Simulation summary

Task: estimate the PBEsol+SOC result for AlFe2Ge (#225).
Answer: DOS within ~0.2 eV of EF 0.861 states/eV per atom, highest spin moment of any atom 0.121 Bohr magnetons and maximum on-site orbital magnetic moment (absolute value) 0.008 Bohr magnetons